Formula & Symmetry & Case & Functional & Result \\
\hline
BaSc$_2$Si$_3$O$_{10}$ & P2$_1$/m, monoclinic & (130) surface, terminated by O over O and O & DFT (r2SCAN) & outward shift δz of outer O atoms with respect to mid-slab -0.33 Å \\
InV2O5 & Cmcm & (023) surface, ending in O over O, O, O, In and V2O & DFT (r2SCAN) & outward shift δz of outer O atoms with respect to mid-slab -0.06 Å \\
AuSnIrS3 & Cmcm & (010) surface, ending in Au over Sn & DFT (r2SCAN) & outward shift δz of outer Au atoms with respect to mid-slab -0.74 Å \\
Ba$_2$WO$_5$ & Pnma, orthorhombic & (001) surface, terminated by Ba over O & DFT (r2SCAN) & outward shift δz of outer Ba atoms with respect to mid-slab -0.19 Å \\